DFT results

Task: estimate the PET-OMat-S (machine-learned potential) result for RbCd4As3 (R-3m).
Answer: volume of the unit cell (hexagonal axes) 682.8 Å³, number of formula units Z 3 and volume per atom 28.45 Å³

Task: estimate the r²SCAN+SOC result for V3TiC2Ge2 (P3m1).
Answer: volume of the unit cell (8 atoms) 96.71 Å³

Q: What does PBEsol+D3(BJ) give for SiGe7 (Pmm2)?
A: The volume of the unit cell is 353.5 Å³ and the number of atoms in the cell is 16.

Q: What does PET-OMat-S (machine-learned potential) give for Ir2Si (P-62m)?
A: The volume of the unit cell is 128.4 Å³, the number of atoms in the cell is 9 and the volume per atom is 14.26 Å³.

Q: What does r²SCAN+D4 give for BiSbO2I2 (Pmma)?
A: The volume of the unit cell (Z = 2) is 290.9 Å³ and the volume per atom is 24.24 Å³.

Q: What does r²SCAN give for Ca2Pt3ZnAl4 (P-4m2)?
A: The volume of the unit cell (Z = 1) is 187.3 Å³.

Task: estimate the LDA result for YHOSe (P2_1/m).
Answer: volume of the unit cell 125.2 Å³ and number of atoms in the cell 8

Q: What does PET-MAD-S 1.6 (machine-learned potential) give for TiTaW6 (Pmmm)?
A: The volume of the unit cell is 129.8 Å³ and the number of atoms in the cell is 8.

Q: What does r²SCAN+U give for Sc2V3O6 (Pnma)?
A: The volume of the unit cell is 486.2 Å³ and the number of formula units Z is 4.

Q: What does r²SCAN+rVV10 give for Mg3PtGa3Ge2 (P-62m)?
A: The volume of the unit cell is 157.0 Å³ and the number of atoms in the cell is 9.

Task: estimate the PET-OMat-S (machine-learned potential) result for Mn4Co2SiGe (P-4m2).
Answer: volume of the unit cell 91.84 Å³ and number of formula units Z 1

Q: What does HSE give for BaLa2MgSe5 (I4/mcm)?
A: The volume of the unit cell is 1007 Å³, the number of atoms in the cell is 36 and the volume per atom is 27.98 Å³.

Q: What does r²SCAN give for alpha-AlF3 (R-3c)?
A: The volume of the unit cell (hexagonal axes, Z = 6) is 259.7 Å³.

Q: What does r²SCAN give for Ag2CdSiS4 (I-42m)?
A: The volume of the unit cell is 356.5 Å³ and the number of atoms in the cell is 16.

Q: What does r²SCAN+rVV10 give for CsRuCl3 (Pm-3m)?
A: The volume of the unit cell is 120.6 Å³ and the number of atoms in the cell is 5.

Task: estimate the r²SCAN result for FeRuIr2 (Pmmm).
Answer: volume of the unit cell 54.28 Å³ and number of atoms in the cell 4

Q: What does GGA-PBE give for Tm4Fe3Al16 (P4/mmm)?
A: The volume of the unit cell is 401.1 Å³ and the number of atoms in the cell is 23.

Task: estimate the r²SCAN result for Fe4RuRh3 (Im-3m).
Answer: volume of the unit cell 214.7 Å³ and number of formula units Z 2

Task: estimate the GGA-PBEsol result for Sc9Hf2Zr (Immm).
Answer: volume of the unit cell (Z = 2) 543.8 Å³ and volume per atom 22.66 Å³

Task: estimate the GGA-PBE result for Tl4PbTe3 (I4/mcm).
Answer: volume of the unit cell 1090 Å³ and number of formula units Z 4

Task: estimate the GGA-PBEsol result for Fe3Pt4Ni5 (Amm2).
Answer: volume of the unit cell 297.2 Å³ and number of atoms in the cell 24

Q: What does GGA-PBEsol give for IrCu2 (P-3m1)?
A: The volume of the unit cell (3 atoms) is 37.52 Å³ and the volume per atom is 12.51 Å³.

Q: What does GGA-PBE give for InAlSe3 (R32)?
A: The volume of the unit cell (hexagonal axes, 30 atoms) is 715.2 Å³ and the volume per atom is 23.84 Å³.

Task: estimate the r²SCAN+rVV10 result for BaMn(BO3)2 (R-3).
Answer: volume of the unit cell (hexagonal axes) 348.0 Å³ and number of formula units Z 3